Calculated properties

1. ZrRhGa (space group P6₃/mmc): DFT (r2SCAN) energy above hull 77 meV/atom, cohesive energy 5.48 eV/atom, states at Fermi level 0.61 per eV per atom, unenhanced Sommerfeld coefficient 4.32 mJ/(mol K²), density 8.88 g/cm³